Computed values

Compound	Space group	System	lab value	Theory	Remark	Result
A15 V3Au	-	biaxial ε∥ = +1.2%, (001) plane	-	OFR2	-	energy relative to the unstrained cell 4.821 meV/atom; mean in-plane stress, positive in tension 4.949 GPa
monoclinic RbK2ZrF7	Cm	-	-	r2SCAN + SOC	-	valence spin splitting 0.00 meV; conduction spin splitting 0.00 meV
tetragonal LaIrGeO	P4/nmm	-	-	r²SCAN	-	absorption of a small sphere in water (400 to 700 nm) 15 μm²/μm³; absorption of a small sphere in water (700 to 1350 nm) 2.8 μm²/μm³
orthorhombic GeSbS	Pnna	conduction electrons	-	HSE06 + SOC	-	highest power factor over relaxation time (300 K) 14 ×10¹⁰ W/(m K² s); highest power factor over relaxation time (600 K) 34 ×10¹⁰ W/(m K² s); highest power factor over relaxation time (900 K) 47 ×10¹⁰ W/(m K² s)
Zn0.25Cd0.75S/GaAs heterostructure, pseudomorphic on Ge(110)	-	-	-	HSE06 + SOC	this method failed a lab check: barrier for electrons	electron barrier from the first layer into the second 0.425 eV
Ca2Mg2In2N	I41/amd	-	-	r²SCAN	-	energy of formation -0.63 eV/atom
Y4Si3	I-43d	-	-	r²SCAN	-	bulk modulus 73 GPa
tetragonal Na5LuW4O16	I4_1/a	-	-	r²SCAN	-	elastic constant (C16) -7.5 GPa
orthorhombic Pb4SnS3Te2	Imm2	-	-	PBEsol	-	highest zone-centre vibration of the computed cell 211.5 cm⁻¹
BaCa2Y	P4/mmm	-	-	PBEsol	-	density of states within about 0.2 eV of the Fermi level 1.280 states/eV per atom; mean Fermi velocity 1.839 10⁵ m/s; shear modulus (Hill average) 10.37 GPa; Young's modulus (Hill average) 26.24 GPa; elastic constant C11 29.73 GPa; elastic constant C12 12.34 GPa
monoclinic ordered ScI1.5Br0.5	C2/m	-	-	r2SCAN+rVV10	-	hole mass (along b) 0.85 m_e; hole mass (along a) 6.2 m_e; hole mass (normal to the ab plane) 22 m_e
orthorhombic ordered Ba0.5Ca0.5Ag5	Pmmm	-	-	r²SCAN	-	quadrupole coupling size (Ca) 2.25 MHz; highest NQR line (Ca) 0.482 MHz
CuSO4	P21/m	-	CuSO4 (Pnma): cohesive energy = 2385.2 kJ/mol (standard enthalpy of atomisation at 298 K); CuSO4 (chalcocyanite, Pnma): density = 3.89 g/cm³ (calculated from the cell, X-ray cell)	r2SCAN+rVV10	-	energy above hull 103 meV/atom; cohesive energy 4.26 eV/atom; density 3.61 g/cm³
cubic LiCr5Te8	F-43m	-	-	r2SCAN + SOC	-	spin magnetisation 0.47 T
tetragonal Sc3C4 (100)	P4/mnc	terminated by Sc (out of Sc3C3) over C (out of ScC3), 2 Sc, ScC2 (out of ScC3), 2 C, Sc2C3 (out of Sc3C3), Sc3C4 and Sc3C3	-	r²SCAN	-	work function 3.26 eV
monoclinic Ba3Sn2P4	P2_1/c	missing Sn atom (v(Sn)), crystallographic site 4e at (0.35, 0.62, 0.41), synthesis conditions most favoring the defect	-	r2SCAN+rVV10 with HSE06 band edges	further charges may be stable	formation energy with Fermi level at valence band top (charge +4) 0.99 eV; formation energy with Fermi level at valence band top (charge +3) 0.53 eV; formation energy with Fermi level at valence band top (charge +2) 0.21 eV; formation energy with Fermi level at valence band top (charge +1) 1.42 eV; formation energy with Fermi level at valence band top (charge 0) 2.21 eV; formation energy with Fermi level at valence band top (charge -2) 4.25 eV
rhombohedral Li4NCl	R-3m	conduction electrons	-	HSE06 + SOC	-	Seebeck coefficient at 600 K (doping 1e+18 per cm³) -576 μV/K; Seebeck coefficient at 600 K (doping 1e+19 per cm³) -379 μV/K; Seebeck coefficient at 600 K (doping 1e+20 per cm³) -192 μV/K; Seebeck coefficient at 600 K (doping 1e+21 per cm³) -65 μV/K
tetragonal Y5NiSe4	I4/m	-	-	r²SCAN	-	density 5.68 g/cm³
Tl2CeP2S7	P21/c	-	-	revPBE	it relaxed far from the starting structure	calculated band gap 0.29 eV
monoclinic RuSi15C16	Cm	-	-	r²SCAN	-	volume 10.5 Å³/atom
monoclinic lanthanum dititanate	-	native Ti interstitial (Ti(i))	-	r2SCAN with HSE06 band edges	further charges may be stable	emission width at 300 K (hole capture at charge +3) 0.59 eV
Zn3SeS2	Cc	Se on Zn's site, site 4a at 0.02 0.41 0.01, in the growth that favours it most	-	r2SCAN with HSE06 band edges	-	formation energy with Fermi level at valence band top (charge +2) 1.04 eV; formation energy with Fermi level at valence band top (charge +1) 1.33 eV; formation energy with Fermi level at valence band top (charge 0) 2.23 eV; formation energy with Fermi level at valence band top (charge -1) 4.23 eV; formation energy with Fermi level at valence band top (charge -2) 6.52 eV
rhombohedral LaMg2Pd2Sn2	R-3m	-	-	r²SCAN	-	wavelength (dip in reflectance) 650 nm; reflectance (dip in reflectance) 36 %
orthorhombic Dy3NiSi2	Pnma	-	-	r²SCAN	-	field gradient Vzz (Ni) 7.88 ×10²¹ V/m²; field gradient's asymmetry (Ni) 0.45; quadrupole coupling size (Ni) 30.9 MHz; highest NQR line (Ni) 16.0 MHz
orthorhombic CuZn3InS5	C222_1	-	-	r²SCAN	-	calculated band gap 1.32 eV
CaReO4Cl·2H2O	Cmcm	-	-	HSE06	-	electronic permittivity 2.64; refractive index 1.62; birefringence 0.040; reflectance below the gap 0.057; electronic polarisability 14.0 Å³ per formula unit
Ir5In3	Cmmm	-	-	r²SCAN	-	elastic constant (C44) 113 GPa; elastic constant (C55) 120 GPa; elastic constant (C66) 104 GPa
TiNbAl2	P4/mmm	Ta substituting for Nb, 1 in 8	-	rev-vdW-DF2	doubtful: it includes the strain energy of another functional's geometry	substitution energy 0.23 eV
tetragonal CoNi6Zn	P4/mmm	-	-	r²SCAN	-	nearest neighbours (Co–Ni) 2.45 Å; nearest neighbours (Ni–Ni) 2.45 Å; nearest neighbours (Ni–Zn) 2.48 Å
Ta3WRu	Cmcm	-	-	r²SCAN	-	states at the Fermi level 0.28 per eV per atom
trigonal KVSbI6	P312	-	-	r2SCAN+U+rVV10	-	field gradient Vzz (K) -0.46 ×10²¹ V/m²; field gradient's asymmetry (K) 0.00; quadrupole coupling size (K) 0.673 MHz; highest NQR line (K) 0.336 MHz; field gradient Vzz (V) 0.101 ×10²¹ V/m²; field gradient's asymmetry (V) 0.03
Cu3TaTe3Se	R3m	(10-11) surface, ending in half a plane of Cu over Te, from the bulk band edges	-	HSE06	-	surface ionization energy 4.73 eV